DFT results

With r2SCAN + spin-orbit coupling, we obtain for ordered Mg2Ge0.5Si0.5 [P4/mmm, #123] (remark: The undoped crystal's own electrons and holes change the coefficient by 10 μV/K or more up to 10¹⁹ per cm³ at 600 K and up to 10²⁰ at 900 K, and the second set's often at heavier doping and lower temperature too. Those values hang on the gap, and on giving electrons and holes the same relaxation time. r2SCAN usually makes a gap too narrow. HSE06 gives these bands a gap of 0.39 eV) an intrinsic a-axis conductivity per unit relaxation time (σa/τ) at T = 300 K of 0.0050 ×10¹⁸ per Ω m s, an intrinsic a-axis conductivity per unit relaxation time (σa/τ) at T = 600 K of 0.29 ×10¹⁸ per Ω m s, an intrinsic a-axis conductivity per unit relaxation time (σa/τ) at T = 900 K of 1.6 ×10¹⁸ per Ω m s, a σcc/τ at zero doping and T = 300 K of 0.0065 ×10¹⁸ per Ω m s, a σcc/τ at zero doping and T = 600 K of 0.34 ×10¹⁸ per Ω m s and a σcc/τ at zero doping and T = 900 K of 1.7 ×10¹⁸ per Ω m s.
With r2SCAN + spin-orbit coupling, we obtain for AgCu3In4Te8 [P1, #1] (remark: The undoped crystal's own electrons and holes change the coefficient by 10 μV/K or more up to 10¹⁸ per cm³ at 600 K and up to 10¹⁹ at 900 K, and the second set's often at heavier doping and lower temperature too. Those values, of which some even have their sign reversed, hang on the gap, and on giving electrons and holes the same relaxation time. r2SCAN usually makes a gap too narrow. HSE06 gives these bands a gap of 0.75 eV) an undoped conductivity σ divided by scattering time τ at 300 K of 0.0030 ×10¹⁸ per Ω m s, an undoped conductivity σ divided by scattering time τ at 600 K of 0.14 ×10¹⁸ per Ω m s and an undoped conductivity σ divided by scattering time τ at 900 K of 0.58 ×10¹⁸ per Ω m s.